First-principles data

Formula	Symmetry	System	Theory	Result
Ca1 F8 Y2	Fmm2	-	r2SCAN meta-GGA	hole mass (along b) 14 m_e; hole mass (along c) 19 m_e
orthorhombic Co<sub>2</sub>Si (100)/β-W (100) interface	-	-	r2SCAN+rVV10	work of separation 5.80 J/m²; shortest distance across 2.31 Å; contact potential -1.07 eV
Cu2CdSnSe2S2	C2	(100) surface	r2SCAN+rVV10	surface semilocal electron affinity 4.82 eV; surface semilocal ionisation energy 4.94 eV
Al<sub>2</sub>CO (aluminium monoxycarbide)	I-42d	-	rMS-RPBEl	volume 11.4 Å³ per atom
CoNi5	P-6m2	-	r2SCAN meta-GGA	absorption of a small sphere in water (400 to 700 nm) 13 μm²/μm³; absorption of a small sphere in water (700 to 1350 nm) 3.4 μm²/μm³
TiMnNi2Ir2Al2	P-4m2	-	r2SCAN meta-GGA	electrons per atom (filled shells, Ti 3d) 2.9; band centre from the Fermi level (filled shells, Ti 3d) -3.16 eV; electrons per atom (filled shells, Mn 3d) 5.6; band centre from the Fermi level (filled shells, Mn 3d) -3.14 eV; electrons per atom (filled shells, Ni 3d) 8.8; band centre from the Fermi level (filled shells, Ni 3d) -2.48 eV
FeCuAsI	C2/m	-	r2SCAN+rVV10	density 6.50 g/cm³; energy above competing phases 95 meV/atom; cohesive energy 3.49 eV/atom; states at Fermi level 0.26 per eV per atom
Ir2 O12 Sm5	C2/m	-	r2SCAN meta-GGA	formation energy -2.82 eV per atom